Calculated properties

When SrPaUS₆ in P-31c is calculated with DFT-HSE06, the calculated energy gap is 2.43 eV.
When antimony substituting for germanium in ordered Ge₀.₅Si₀.₅S₂ in I-4 (in the growth regime where the defect forms most readily) is calculated with r2SCAN with HSE06 band edges, the energy of formation for net charge +1 with the electron chemical potential at the VBM is -0.66 eV, the energy of formation for net charge 0 with the electron chemical potential at the VBM is 1.16 eV and the energy of formation for net charge -1 with the electron chemical potential at the VBM is 3.31 eV.
When K₄NpPu₃S₈ in R-3m is calculated with r2SCAN+rVV10, the spin splitting between the valence band edges is 2.01 eV and the opposite-spin conduction band edge above the CBM is 0.88 eV.
When the (100) facet of HfIr₂In in I4/mmm (slab thickness = 4.3 Å) is calculated with MS-PBEl (remark: doubtful: it includes the strain energy of another functional's geometry), the surface energy is 2.00 J/m².
When La₆RhIrIn₂ in R-3 is calculated with DFT-r2SCAN, the DOS(EF) (with SOC) is 0.78 per eV per atom.
When Li on Ca's site in BaCaZnP2 in Cmc21 is calculated with DFT-HSE06, the trap level Et − Ev (0/-1) is 0.03 eV and the trap depth Ec − Et (0/-1) is 1.17 eV.
When Ca₃Ga₈Al₃ in Immm is calculated with DFT-r2SCAN, the small-sphere absorption in water over the 400–700 nm range is 9.3 μm²/μm³ and the small-sphere absorption in water over the 700–1350 nm range is 4.2 μm²/μm³.
When NdBi₂O₄Cl in P4/mmm is calculated with DFT-r2SCAN, the root mean square atomic displacement (Cl, ∥ c, 298 K) is 0.141 Å and the rms displacement of Cl perpendicular to c at 298 K is 0.143 Å.